Computed values

MnCo (Pm-3m) was studied in r2SCAN, where its imaginary part of the interband dielectric function at 3 eV equals 27 and its imaginary part of the interband dielectric function at 5 eV equals 5.8.

Ga₈Mg₃Ca₃ (Immm) was studied in r2SCAN, where its mean Bader basin volume V_Bader of Ca equals 14.6 Å³, its mean Bader basin volume V_Bader of Mg equals 9.8 Å³ and its mean Bader basin volume V_Bader of Ga equals 26.4 Å³.